Calculations on infinite-layer LaNiO₂ with PBEsol yield a magnetic moment per atom of 0.02 μB per atom.
With r²SCAN, we obtain for PtAl₄Ge in P4/mmm a mean ε2 over 800–2500 nm (interband only, no Drude term) of 22.
With LDA, we obtain for TaGe in Cmcm (at the lattice parameters of HfGe) a DOS near EF (about ±0.2 eV) of 0.716 states/eV per atom.
Calculations on AgFeSi2O6 in C2/c with HSE06 yield a size of the largest magnetic moment inside any iron atomic sphere of 4.04 μ_B and a size of the largest magnetic moment inside any oxygen atomic sphere of 0.10 μ_B.
Calculations on ruthenium interstitial migration in 4H-carborundum (neutral charge state) with CCSD(T) embedded in RPA+ (remark: this method missed its lab check) yield an E_mig (within the (0 0 1) plane) of 1.86 eV.
Calculations on MgCrPt₆ in P4/mmm with r²SCAN yield a N_3d(EF) of Cr in states/(eV·Cr atom) of 2.46 and a N_5d(EF) of Pt in states/(eV·Pt atom) of 1.03.
With r²SCAN, we obtain for BaOs₂P₂ in I4/mmm a number of electrons in occupied 5p states per Ba atom of 6.0, a barycentre of the filled part of the Ba 5p band referenced to the Fermi energy of -14.00 eV, a number of electrons in occupied 5d states per Os atom of 7.3, a barycentre of the filled part of the Os 5d band referenced to the Fermi energy of -3.08 eV, a number of electrons in occupied 3p states per P atom of 3.7 and a barycentre of the filled part of the P 3p band referenced to the Fermi energy of -4.80 eV.
With r²SCAN, we obtain for Cu3Au-type Pt₃Cd an ε′(633 nm) of -11 and an ε″(633 nm) of 21.
With r2SCAN + SOC, we obtain for Ba₂CeAg₂Se₅ in C2/m a VB spin splitting of 0.00 meV, a spin-splitting coefficient αVB of 0.00 eV Å, a spin-splitting energy ΔE (CB) of 0.00 meV and a spin-splitting coefficient αCB of 0.00 eV Å.
Calculations on CaC₁₂ in P6/mmm with r2SCAN+rVV10 yield a N_3d(EF) of Ca in states/(eV·Ca atom) of 0.60 and a N_2p(EF) of C in states/(eV·C atom) of 0.12.
With r²SCAN, we obtain for a silicon atom occupying a titanium lattice site (SiTi) in Ti₃Sn in Pm-3m (1-in-24 replacement) a DOS near EF (about ±0.4 eV) of 1.252 states/eV per atom.
Calculations on strontium magnesium tetrafluoride (SrMgF₄) in Cmcm with r²SCAN yield an energy above the ground-state hull of 54 meV/atom, a cohesive energy per atom of 5.15 eV per atom and a crystal density of 3.85 g cm⁻³. Measurements on SrMgF4 (Cmcm) find a density of 3.9 g/cm³ (X-ray density, X-ray powder diffraction).